Computed values

r2SCAN+D3(BJ) gives the $\mathrm{As_{S}}$ defect (site 6 of 7) in TiMo$_3$S$_7$Se [Pm] (1/28 substitution) a substitution energy E$_{sub}$ of 2.30 eV.